Computed values

r2SCAN predicts that Fe2Pt8Zn (C2/m) has a unit-cell volume (Z = 2) of 323.6 Å³.
PET-OMat-S (machine-learned potential) gives Ti3Sn (Pm-3n) a unit-cell volume of 144.5 Å³, a number of atoms in the cell of 8 and a volume per atom of 18.06 Å³.
PBEsol predicts that orthorhombic MgIn<sub>3</sub>Sc<sub>4</sub>Ni<sub>2</sub> (Amm2, No. 38) has a unit-cell volume (Z = 2) of 389.2 Å³ and a volume per atom of 19.46 Å³.
LDA predicts that monoclinic ZnGa<sub>2</sub>GeN<sub>4</sub> (Pm, No. 6) has a unit-cell volume (8 atoms) of 89.11 Å³.
LDA predicts that WCu (R-3m) has a unit-cell volume (hexagonal axes, Z = 3) of 81.33 Å³ and a volume per atom of 13.55 Å³.
r2SCAN predicts that monoclinic BaNi<sub>2</sub>Ga<sub>2</sub> (C2/m, No. 12) has a unit-cell volume of 211.3 Å³ and a number of atoms in the cell of 10.
PBEsol gives tetragonal NbVCl<sub>6</sub> (I4/mmm, No. 139) (remark: not the ground state) a unit-cell volume of 432.1 Å³, a number of formula units Z of 2 and a volume per atom of 27.00 Å³.
PET-OMAD-S (machine-learned potential) predicts that orthorhombic Co<sub>2</sub>N (Pnnm, No. 58) has a unit-cell volume (6 atoms) of 52.76 Å³.